When Cs2AgAs (Cmcm) (+3% biaxial strain in the (001) plane) is calculated with r2SCAN, the lowest optical phonon at the zone centre (negative if imaginary) is 34.77 cm⁻¹, the mean electronic relative permittivity is 6.159 and the long-wavelength refractive index (mean over directions) is 2.482. When trigonal Zn2Hg2SeTe3 (P3m1) is calculated with PET-MAD-S 1.6 (machine-learned potential), the lowest optical phonon at the zone centre (negative if imaginary) is 18.74 cm⁻¹. We ran r2SCAN on monoclinic LuTaS4 (C2/c) (+1% uniaxial strain along [001]) and found that its lowest optical phonon at the zone centre (negative if imaginary) is 69.93 cm⁻¹. We ran r2SCAN on hexagonal YPdP (P6_3/mmc) (+1% biaxial strain in the (0001) plane) and found that its lowest optical phonon at the zone centre (negative if imaginary) is 58.72 cm⁻¹. We ran SevenNet-l3i5 (machine-learned potential) on orthorhombic NbWMo4 (Cmmm) and found that its lowest optical phonon at the zone centre (negative if imaginary) is 121.9 cm⁻¹. We ran PET-OMat-S+D3(BJ) (machine-learned potential) on SrMg5Bi4 (P-3m1) and found that its lowest optical phonon at the zone centre (negative if imaginary) is 34.30 cm⁻¹, its mean lattice thermal conductivity at 300 K is 1.455 W/(m K), its lattice thermal conductivity across the c axis at 300 K is 1.284 W/(m K), its lattice thermal conductivity along the c axis at 300 K is 1.798 W/(m K) and its mean lattice thermal conductivity at 300 K with a single isotope of each element is 1.457 W/(m K). We ran PET-OMat-S (machine-learned potential) on V3W5 (Im-3m) (-0.75% biaxial strain in the (110) plane) and found that its lowest optical phonon at the zone centre (negative if imaginary) is 141.6 cm⁻¹. When cubic NaRbTe (F-43m) is calculated with PET-OMAD-S (machine-learned potential), the lowest optical phonon at the zone centre (negative if imaginary) is 97.29 cm⁻¹. We ran r2SCAN on rhombohedral CdLa2SiO6 (R-3) and found that its lowest optical phonon at the zone centre (negative if imaginary) is 89.13 cm⁻¹, its mean electronic relative permittivity is 4.495, its long-wavelength refractive index (mean over directions) is 2.120 and its birefringence (extraordinary less ordinary index) is -0.072. We ran HSE06+D3(BJ) on BiInSb2S6 (R3m) and found that its lowest optical phonon at the zone centre (negative if imaginary) is 22.53 cm⁻¹. When orthorhombic Cr2InB2 (Cmmm) (+3% uniaxial strain along [010]) is calculated with PBEsol, the lowest optical phonon at the zone centre (negative if imaginary) is 102.1 cm⁻¹. When trigonal MgYAg2Si2 (P-3m1) is calculated with PET-OMat-S (machine-learned potential), the lowest optical phonon at the zone centre (negative if imaginary) is 69.19 cm⁻¹. We ran PET-OMAD-S (machine-learned potential) on rhombohedral AgAuSn (R-3m) and found that its lowest optical phonon at the zone centre (negative if imaginary) is 34.62 cm⁻¹. When cubic Li3Sb is calculated with SevenNet-0 (machine-learned potential), the lowest optical phonon at the zone centre (negative if imaginary) is 149.2 cm⁻¹. When Ni5PdCu2 (I4/mmm) is calculated with PET-OMat-S (machine-learned potential), the lowest optical phonon at the zone centre (negative if imaginary) is 105.4 cm⁻¹. When Rb4AuCl3 (Cmmm) (on the lattice of Rb4AuBr3) is calculated with PBEsol, the lowest optical phonon at the zone centre (negative if imaginary) is 32.67 cm⁻¹, the mean electronic relative permittivity is 2.578 and the long-wavelength refractive index (mean over directions) is 1.605. When monoclinic YAgCd (C2/m) is calculated with r2SCAN (remark: doubtful: it relaxed to a cell whose proportions differ from the given one's by over 8%), the lowest optical phonon at the zone centre (negative if imaginary) is 57.11 cm⁻¹. We ran MACE-MPA-0 (machine-learned potential) on cubic Sr3ZnO (Pm-3m) and found that its lowest optical phonon at the zone centre (negative if imaginary) is 54.04 cm⁻¹. When tetragonal NaAg4Br5 (I4/mmm) is calculated with GFN1-xTB (tight binding), the lowest optical phonon at the zone centre (negative if imaginary) is 16.57 cm⁻¹. We ran PBEsol on tetragonal W3Si4 (I4/mmm) (+1.12% shear strain between [110] and [001]) and found that its lowest optical phonon at the zone centre (negative if imaginary) is 127.9 cm⁻¹. When cubic MgHfRuAu (F-43m) is calculated with HSE06, the lowest optical phonon at the zone centre (negative if imaginary) is 122.8 cm⁻¹. When tetragonal SrPtSn2Si (I4mm) (on the lattice of BaPtSn2Si) is calculated with r2SCAN, the lowest optical phonon at the zone centre (negative if imaginary) is 76.12 cm⁻¹. We ran SevenNet-0 (machine-learned potential) on monoclinic YScAg4 (C2/m) (+1.5% biaxial strain in the (010) plane) and found that its lowest optical phonon at the zone centre (negative if imaginary) is 67.44 cm⁻¹. We ran MACE-MPA-0 (machine-learned potential) on orthorhombic Ti4WCo (Cmmm) and found that its lowest optical phonon at the zone centre (negative if imaginary) is 111.7 cm⁻¹.